Simulation summary

Crystal  Space group  Functional  Valence-band deformation potential [eV]
Cu2InGaSeS3  P1, #1  strained cells' levels (r2SCAN, without spin-orbit coupling)  1.7
CsPN2  C2/c, #15  strained cells' levels (r2SCAN, without spin-orbit coupling)  1.5